Simulation summary

indium(I) sulfide (In2S) (space group R-3m) was studied in r²SCAN+rVV10, where its E_hull equals 84 meV per atom, its cohesion energy equals 3.18 eV/atom, its DOS at EF equals 0.29 per eV per atom, its unenhanced Sommerfeld coefficient γ equals 2.04 mJ/(mol K²) and its D_calc equals 5.89 g/cc. As measured, In2S (phase not stated) has a density of 5.87 g/cm³.

GdY2Pd3In3 (space group Amm2) was studied in DFT-r2SCAN, where its E_hull equals 0.0 meV per atom, its cohesion energy equals 4.42 eV/atom, its DOS at EF equals 0.67 per eV per atom, its unenhanced Sommerfeld coefficient γ equals 14.13 mJ/(mol K²) and its D_calc equals 8.41 g/cc.